Within r²SCAN, BaMgAsF [P4/nmm] (remark: without LO-TO splitting) is found to have a highest-frequency Γ mode without LO–TO splitting of 322 1/cm. LaPdAg2In4 [R-3m] was studied in r²SCAN, where its incompressibility equals 73 GPa. Substitutional Sn on the Sb site (Sn(Sb)) in SbPO4 (antimony phosphate) [P21/m] was studied in r2SCAN+rVV10 with HSE06 band edges, where its number of unpaired electrons per defect of charge +1 equals 0.00, its number of unpaired electrons per defect of charge 0 equals 1 and its number of unpaired electrons per defect of charge -1 equals 0.00. VSbF10 [P-1] was studied in r2SCAN with spin–orbit coupling, where its VB spin splitting equals 0.00 meV, its valence-band spin-splitting constant equals 0.00 eV Å, its CB spin splitting equals 0.00 meV and its k-linear conduction-band spin-splitting coefficient equals 0.00 eV Å. Substitutional Sn on the Bi site (Sn(Bi)) in Bi2O2Se (bismuth oxyselenide) [C2/c] was studied in r2SCAN+rVV10 with HSE06 band edges, where its (+/-) transition level above the valence band equals 1.17 eV and its (+/-) transition level below the conduction band equals 0.45 eV. C6H6I2N2O [P-1] was studied in r2SCAN+rVV10, where its calculated direct gap E_g,dir with spin-orbit coupling included equals 2.13 eV. Within r²SCAN, Rh5Ge3 [Cmmm] is found to have a min. optical phonon freq. at Γ (imag. as negative) of -71.49 1/cm. Within r2SCAN+rVV10, C16H18ClN3O2 [P-1] is found to have a hole effective mass m_h* at 4° from [100] of 3.8 mₑ. Within r²SCAN, rock-salt praseodymium monoxide is found to have a lightness in the CIE L*a*b* color space of 92, an a* value of 1, a b* (CIELAB color) of 8 and a chroma (C*_ab) of 8. A (100) slab of celestine (strontium sulfate) (O termination above S, 2 O and Sr) was studied in r²SCAN, where its position of filled surface states above the valence band edge equals 1.37 eV, its energy separation of unfilled surface states below the conduction-band bottom equals 0.34 eV and its mean of the two principal surface stresses (tension positive) equals 0.6 N/m. BaPrCuTe3 [Cmcm] was studied in r2SCAN+rVV10, where its hole effective mass along the a axis equals 0.39 mₑ, its effective mass of holes in the c direction equals 0.56 mₑ and its m*_h,b equals 0.88 mₑ. ZrTi2Ga2 [P4/mbm] was studied in r²SCAN, where its density of states at the Fermi level equals 0.78 per eV per atom. Within r²SCAN, BaSrHgP2 [Cmc21] is found to have an average volume per atom of 29 A^3/atom. TaRuFeIn [F-43m] was studied in PET-OMat-S (machine-learned potential), where its average volume per atom equals 15 A^3/atom. SrSeO3 (strontium selenite) [P21/c] was studied in r2SCAN+rVV10 shifted to the HSE06 gap, where its photon energy hν at the 1 per micron onset of direct absorption equals 5.90 eV, its calculated optical absorption onset relative to E_g equals 0.01 eV, its photon energy hν at the 10 per micron onset of direct absorption equals 6.07 eV, its coefficient of direct absorption for 589 nm light equals 0.00 per μm and its ideal solar cell efficiency for a 0.5 μm thick absorber with direct absorption only equals 0.0 %. Rh6CoNi [P4/mmm] (superlattice period 1 + 1) was studied in MACE-MPA-0 (machine-learned potential), where its incompressibility equals 252 GPa.